First-principles data

## VPd3 in Pm-3m, +3% uniaxial strain along [001]
PBEsol+DMFT results
electronic specific heat coefficient: 74.88 mJ/(mol K²)

## La3Ir2Sn4 in C2/m
r2SCAN results
E_hull: 62 meV atom⁻¹
cohesion energy: 5.13 eV per atom
N(EF): 0.52 per eV per atom
unrenormalized Sommerfeld coefficient γ0: 11.07 mJ/(mol K²)
calculated density: 8.98 g/cm^3
ΔEf with SOC: -0.782 eV per atom

## gallium selenide (GaSe) in Pbca
PBEsol, harmonic results
upper bound over lower bound of the lowest phononic bandgap from DFT-PBEsol (taken as 1 without a gap): 1.09
harmonic ZPVE at the GGA-PBEsol level: 28.4 meV atom⁻¹
S_vib (298 K, PBEsol): 73.2 J/(mol K)
observed: GaSe (phase not stated): standard entropy = 16.8 cal/(mol K) (298 K)

## vanadium dioxide (VO2) in P4/ncc
r²SCAN+U results
isochoric heat capacity CV at T = 50 K: 4.5 J/(mol K)
isochoric heat capacity CV at T = 100 K: 18.0 J/(mol K)
isochoric heat capacity CV at T = 200 K: 41.4 J/(mol K)
isochoric heat capacity CV at T = 298 K: 54.0 J/(mol K)
isochoric heat capacity CV at T = 600 K: 68.1 J/(mol K)
isochoric heat capacity CV at T = 1000 K: 72.3 J/(mol K)
observed: heat capacity = 62.59 J/(mol K) (A (low-temperature), 298 K)

## La5Ru2Ag2 in Cmce
r2SCAN results
E_hull: 47 meV atom⁻¹
cohesion energy: 4.49 eV per atom
N(EF): 0.57 per eV per atom
unrenormalized Sommerfeld coefficient γ0: 12.06 mJ/(mol K²)
calculated density: 7.49 g/cm^3

## VWAl in P3m1, (11-20) surface, 4.3 Å film
PBEsol+DMFT results
electronic specific heat coefficient: 7.320 mJ/(mol K²)

## CaLa6Y in P4/mmm
r2SCAN results
E_hull: 12 meV atom⁻¹
cohesion energy: 3.71 eV per atom
N(EF): 0.70 per eV per atom
unrenormalized Sommerfeld coefficient γ0: 13.12 mJ/(mol K²)
calculated density: 5.14 g/cm^3

## D019 titanium trialuminide (TiAl3)
r2SCAN results
S at 298.15 K: 91.12 J/(mol K)
observed: TiAl3 (γ, I4/mmm): standard entropy = 94.6 J/(mol K) (298 K)

## cubic Cr3B7O13Br boracite
r²SCAN+U results
phonon contribution to the entropy (T = 50 K): 14 J/(mol K)
phonon contribution to the entropy (T = 100 K): 60 J/(mol K)
phonon contribution to the entropy (T = 200 K): 168 J/(mol K)
phonon contribution to the entropy (T = 298 K): 278 J/(mol K)
phonon contribution to the entropy (T = 600 K): 566 J/(mol K)
phonon contribution to the entropy (T = 1000 K): 833 J/(mol K)

## La5Co2Zn in I4/mcm
r2SCAN results
E_hull: 77 meV atom⁻¹
cohesion energy: 3.88 eV per atom
N(EF): 0.83 per eV per atom
unrenormalized Sommerfeld coefficient γ0: 15.76 mJ/(mol K²)
calculated density: 6.75 g/cm^3

## Ti6In2O in P-3m1, (10-10) surface, 10.2 Å thick film
PBEsol+DMFT results
electronic specific heat coefficient: 42.273 mJ/(mol K²)

## CuMgRhF6 in P4_2nm
r2SCAN results
phonon contribution to the entropy (T = 50 K): 15.3 J/(mol K)
phonon contribution to the entropy (T = 100 K): 56.7 J/(mol K)
phonon contribution to the entropy (T = 200 K): 144.9 J/(mol K)
phonon contribution to the entropy (T = 298 K): 216.0 J/(mol K)
phonon contribution to the entropy (T = 600 K): 359.1 J/(mol K)
phonon contribution to the entropy (T = 1000 K): 471.6 J/(mol K)

## La3NbSb5 in P63/mcm
PBEsol+DMFT results
electronic specific heat coefficient: 12.087 mJ/(mol K²)

## CsAmSe2 in P6_3/mmc
r²SCAN+rVV10 results
E_hull: 0.0 meV atom⁻¹
cohesion energy: 3.97 eV per atom
N(EF): 0.65 per eV per atom
unrenormalized Sommerfeld coefficient γ0: 6.12 mJ/(mol K²)
calculated density: 6.61 g/cm^3
ΔEf with SOC: -1.803 eV per atom

## Ag6TiF12 in R-3
r2SCAN results
isochoric heat capacity CV at T = 50 K: 165 J/(mol K)
isochoric heat capacity CV at T = 100 K: 287 J/(mol K)
isochoric heat capacity CV at T = 200 K: 391 J/(mol K)
isochoric heat capacity CV at T = 298 K: 429 J/(mol K)
isochoric heat capacity CV at T = 600 K: 462 J/(mol K)
isochoric heat capacity CV at T = 1000 K: 469 J/(mol K)

## Ni3RhAs8 in P2/m
r2SCAN results
E_hull: 16 meV atom⁻¹
cohesion energy: 3.87 eV per atom
N(EF): 0.25 per eV per atom
unrenormalized Sommerfeld coefficient γ0: 7.0 mJ/(mol K²)
calculated density: 7.31 g/cm^3

## SrIr2SnSb in P4/nmm
r2SCAN results
E_hull: 17 meV atom⁻¹
cohesion energy: 4.94 eV per atom
N(EF): 0.57 per eV per atom
unrenormalized Sommerfeld coefficient γ0: 6.65 mJ/(mol K²)
calculated density: 10.79 g/cm^3
ΔEf with SOC: -0.547 eV per atom

## Ti5Si in Cmmm, at 5 gigapascals
PBEsol+DMFT results
electronic specific heat coefficient: 17.652 mJ/(mol K²)

## ZrHfN2 in P-6m2
PBEsol results
lowest zone-centre optic mode frequency (negative when imaginary): 156.6 cm^-1
orientation-averaged linear thermal expansion coefficient αL(300 K): 5.766 ppm/°C
linear thermal expansion coefficient perpendicular to the c axis at 300 K: 5.386 ppm/°C
linear thermal expansion coefficient parallel to the c axis at 300 K: 6.526 ppm/°C
Grüneisen constant γ at 300 K: 1.713
CP(T = 300 K): 78.08 J/(mol K)

## CaAu2Ga3 in C2/m
r2SCAN results
E_hull: 47 meV atom⁻¹
cohesion energy: 3.39 eV per atom
N(EF): 0.34 per eV per atom
unrenormalized Sommerfeld coefficient γ0: 4.86 mJ/(mol K²)
calculated density: 9.11 g/cm^3
ΔEf with SOC: -0.501 eV per atom

## Ni6Zn2C in Fm-3m, (111) surface, 8.3 Å film
PBEsol+DMFT results
electronic specific heat coefficient: 15.489 mJ/(mol K²)

## Ag2Sc2GeO6 in C2/m
r2SCAN results
isochoric heat capacity CV at T = 50 K: 44 J/(mol K)
isochoric heat capacity CV at T = 100 K: 89 J/(mol K)
isochoric heat capacity CV at T = 200 K: 168 J/(mol K)
isochoric heat capacity CV at T = 298 K: 212 J/(mol K)
isochoric heat capacity CV at T = 600 K: 256 J/(mol K)
isochoric heat capacity CV at T = 1000 K: 267 J/(mol K)

## Ba2V(BO3)2 in C2/m
r²SCAN+U results
phonon contribution to the entropy (T = 50 K): 20 J/(mol K)
phonon contribution to the entropy (T = 100 K): 65 J/(mol K)
phonon contribution to the entropy (T = 200 K): 152 J/(mol K)
phonon contribution to the entropy (T = 298 K): 221 J/(mol K)
phonon contribution to the entropy (T = 600 K): 373 J/(mol K)
phonon contribution to the entropy (T = 1000 K): 502 J/(mol K)

## Y4RhIr3 in P4/mmm
r2SCAN results
E_hull: 2 meV atom⁻¹
cohesion energy: 6.29 eV per atom
N(EF): 0.30 per eV per atom
unrenormalized Sommerfeld coefficient γ0: 5.68 mJ/(mol K²)
calculated density: 10.77 g/cm^3
ΔEf with SOC: -0.853 eV per atom

## SrFeC in P4/nmm
r²SCAN+rVV10 results
E_hull: 168 meV atom⁻¹
cohesion energy: 4.80 eV per atom
N(EF): 0.25 per eV per atom
unrenormalized Sommerfeld coefficient γ0: 1.80 mJ/(mol K²)
calculated density: 4.75 g/cm^3

## La3RhGa3Si2 in P-62m
r2SCAN results
E_hull: 158 meV atom⁻¹
cohesion energy: 4.66 eV per atom
N(EF): 0.34 per eV per atom
unrenormalized Sommerfeld coefficient γ0: 7.20 mJ/(mol K²)
calculated density: 6.60 g/cm^3

## Sr2RhIr3Sb4 in P-4m2
r2SCAN results
E_hull: 2 meV atom⁻¹
cohesion energy: 4.71 eV per atom
N(EF): 0.42 per eV per atom
unrenormalized Sommerfeld coefficient γ0: 9.9 mJ/(mol K²)
calculated density: 10.05 g/cm^3
ΔEf with SOC: -0.634 eV per atom

## YMgRh4Ga2 in P4/mmm
r2SCAN results
E_hull: 34 meV atom⁻¹
cohesion energy: 4.94 eV per atom
N(EF): 0.26 per eV per atom
unrenormalized Sommerfeld coefficient γ0: 4.88 mJ/(mol K²)
calculated density: 9.09 g/cm^3

## La2MgIr2 in Immm
r2SCAN results
E_hull: 39 meV atom⁻¹
cohesion energy: 5.44 eV per atom
N(EF): 0.63 per eV per atom
unrenormalized Sommerfeld coefficient γ0: 7.40 mJ/(mol K²)
calculated density: 9.90 g/cm^3
ΔEf with SOC: -0.657 eV per atom

## FeRhAs4 in P2/m
r2SCAN results
E_hull: 31 meV atom⁻¹
cohesion energy: 3.93 eV per atom
N(EF): 0.28 per eV per atom
unrenormalized Sommerfeld coefficient γ0: 3.90 mJ/(mol K²)
calculated density: 7.77 g/cm^3

## BaSrLaBiO6 in Pc
r2SCAN results
phonon contribution to the entropy (T = 50 K): 28 J/(mol K)
phonon contribution to the entropy (T = 100 K): 84 J/(mol K)
phonon contribution to the entropy (T = 200 K): 187 J/(mol K)
phonon contribution to the entropy (T = 298 K): 266 J/(mol K)
phonon contribution to the entropy (T = 600 K): 425 J/(mol K)
phonon contribution to the entropy (T = 1000 K): 549 J/(mol K)

## CrNiRh4Ga2 in P4/mmm
r2SCAN results
E_hull: 2 meV atom⁻¹
cohesion energy: 4.90 eV per atom
N(EF): 0.63 per eV per atom
unrenormalized Sommerfeld coefficient γ0: 11.92 mJ/(mol K²)
calculated density: 10.35 g/cm^3